Computed values

crystal; symmetry; method; result
GeAs2Te4; R-3m, rhombohedral; G₀W₀@HSE06 with spin-orbit coupling; "signed inversion gap at the G0W0 level (negative when bands are inverted) 0.47 eV; G0W0 class margin 0.47 eV"
CdIn2SnAs4; I-42m, tetragonal; G₀W₀@HSE06 with spin-orbit coupling; "signed inversion gap at the G0W0 level (negative when bands are inverted) 0.29 eV; G0W0 class margin 0.29 eV; lasting inversion energy E_inv at the G_0W_0 level 0.29 eV"